When a native O interstitial in a-InO (atomic ratio In:O = 40:60) is calculated with DFT-HSE06 (remark: this method failed its lab check; a learned potential made the glass), the site-to-site standard deviation of the ε(+1/0) transition level relative to the valence band maximum is 0.32 eV, the site-to-site standard deviation of the ε(-1/-2) transition level relative to the valence band maximum is 0.17 eV and the site-to-site standard deviation of the ε(0/-2) transition level relative to the valence band maximum is 0.17 eV.
When Cu3Si (#221) is calculated with DFT-r2SCAN, the softest optical mode frequency at q = 0 (negative if unstable) is 144.4 cm-1.
We ran DFT-r2SCAN on CaO2 (#63) (remark: without LO-TO splitting) and found that its highest-frequency Γ mode without LO–TO splitting is 886 cm-1.
We ran DFT-r2SCAN on La2AgAu3Si4 (#115) and found that its CIE 1976 lightness is 76, its a* is 0.00, its b* value is -3 and its chroma in the CIE L*a*b* colour space is 3.
We ran DFT-r2SCAN on the (110) surface of Co2MnSi (Imm2) and found that its surface formation energy is 2.17 J/m².
When the (010) surface of RbKC2 (Pnma) (5.7 Å film) is calculated with r2SCAN+D3(BJ)-ATM, the surface formation energy is 0.34 J/m².
When Ca(AsF6)2 (P-4m2) is calculated with r2SCAN+rVV10, the first-neighbor distance r(As–F) is 1.68 Å and the first-neighbor distance r(Ca–F) is 2.53 Å.
We ran r2SCAN+rVV10 on LaPuNI2Br (#12) and found that its m*_h,b is 6.0 m_e.
When BaHg3Po4 (#121) is calculated with r2SCAN+rVV10, the total magnetic moment per atom is 0.00 μ_B/atom.
We ran r2SCAN with spin–orbit coupling on K2AgSb (#63) (remark: The undoped crystal's own electrons and holes change the coefficient by 10 μV/K or more up to 10¹⁸ per cm³ at 900 K, and the second set's often at heavier doping and lower temperature too. Those values hang on the gap, and on giving electrons and holes the same relaxation time. r2SCAN usually makes a gap too narrow. HSE06 gives these bands a gap of 1.67 eV) and found that its undoped Seebeck coefficient at 900 K in the density-of-states scattering model is -787 μV/K.
We ran r2SCAN+U+rVV10 on CsCuFe2Br8 (#12) and found that its first-neighbor distance r(Fe–Br) is 2.36 Å, its first-neighbor distance r(Cu–Br) is 2.52 Å and its first-neighbor distance r(Cs–Br) is 3.61 Å.
When a native N interstitial in beta-Ge3N4 is calculated with r2SCAN with HSE06 band edges (remark: further charges may be stable), the zero-phonon line for electron capture in charge state +1 is 1.93 eV, the relaxation energy for electron capture in charge state +1 is 1.19 eV and the average phonon energy for electron capture in charge state +1 is 95 meV.